First-principles data

At the GGA-PBE level, VLiRb2S4 in No. 70 shows a unit cell volume of 1875 Å³ and a number of atoms in the cell of 64. According to MS-PBEl, L12 U3Si has a unit cell volume of 72.99 Å³, a number of formula units Z of 1 and a volume per atom of 18.25 Å³. According to MACE-MPA-0 (machine-learned potential), NbCo in P2/m has a cell volume V (Z = 3) of 85.70 Å³. According to revPBE, TaBiCa2O6 in No. 25 has a cell volume of 177.6 Å³ and a number of atoms in the cell of 10. According to GGA-PBEsol, NbSiC2 in No. 160 has a unit-cell volume (hexagonal axes, Z = 3) of 145.7 Å³. At the GGA-PBE level, chalcopyrite GaLiTe2 in No. 122 shows a unit cell volume (16 atoms) of 492.1 Å³. At the PET-OMat-S (machine-learned potential) level, Ga3Co4Mo in No. 139 shows a volume of the conventional unit cell (Z = 2) of 199.8 Å³. According to MACE-MPA-0 (machine-learned potential), Cr7Ru in I4/mmm has a cell volume (Z = 2) of 194.2 Å³. According to rev-vdW-DF2, Mo3WSe2Te6 in No. 6 has a volume of the conventional unit cell (12 atoms) of 290.6 Å³ and a volume per atom of 24.21 Å³. According to r²SCAN, RuTiO4 in No. 14 has a volume of the unit cell (Z = 4) of 252.0 Å³ and a volume per atom of 10.50 Å³. At the r²SCAN level, Cu4Si3 in No. 166 shows a cell volume (hexagonal axes) of 599.3 Å³ and a number of formula units Z of 6. According to GGA-PBEsol, SrNiRuSi2 in I-4m2 has a conventional cell volume (Z = 2) of 168.2 Å³.